r2SCAN predicts that Si2BGe in C2/m has a length of lattice vector a of 6.708 angstrom, a b-axis length of 4.939 angstrom, a cell parameter along the c axis of 5.139 angstrom and a cell angle beta (conventional cell) of 123.7 °.
BEEF-vdW gives MnFeSn in Pnma (remark: doubtful: it includes the strain energy of another functional's geometry) a formation energy per atom of 0.12 eV atom⁻¹.
r2SCAN+rVV10 predicts that PbSe (100) deposited on Sc<sub>2</sub>O<sub>3</sub> (100) has a separation work of 1.07 J m⁻², a d<sub>min</sub> (film–substrate) of 2.27 angstrom and an interface dipole barrier of 1.39 eV.
r2SCAN gives Zr<sub>4</sub>Co<sub>2</sub>In<sub>5</sub> in P2/m, No. 10 an orbital-resolved DOS at E<sub>F</sub> for Zr 4d (eV⁻¹ per Zr atom) of 0.49, an orbital-resolved DOS at E<sub>F</sub> for Co 3d (eV⁻¹ per Co atom) of 0.27, an orbital-resolved DOS at E<sub>F</sub> for In 5s (eV⁻¹ per In atom) of 0.015 and an orbital-resolved DOS at E<sub>F</sub> for In 5p (eV⁻¹ per In atom) of 0.18.